First-principles data

r2SCAN predicts that Cu8Sb (copper antimonide) (I4/mmm, tetragonal) has a cell volume V (Z = 2) of 228.5 Å³.
LDA predicts that Ca3Mg3N4 (calcium magnesium nitride) (C2, monoclinic) has a unit-cell volume (20 atoms) of 294.3 Å³ and a volume per atom of 14.72 Å³.
HSE06+D3 predicts that NO2 (P-1) (remark: doubtful: two programs disagree under rVV10) has a unit-cell volume of 81.01 Å³, a number of atoms in the cell of 6 and a volume per atom of 13.50 Å³.
r2SCAN predicts that Mg6PdIn intermetallic (P4/mmm, tetragonal) has a conventional cell volume of 160.5 Å³ and a number of formula units Z of 1.
PET-OMat-S (machine-learned potential) gives ZrNbN2 (P4/mmm) a unit cell volume of 46.28 Å³ and a number of formula units Z of 1.
PBE gives Li2CuS2 (lithium copper sulfide) (I-4, tetragonal) a volume of the conventional unit cell (20 atoms) of 340.8 Å³.
PBEsol predicts that SnGeSiO6 (P2) has a unit cell volume of 155.3 Å³, a number of atoms in the cell of 9 and a volume per atom of 17.25 Å³.
r2SCAN predicts that NaNbSi2O7·3H2O (P1, triclinic) has a cell volume (40 atoms) of 388.0 Å³.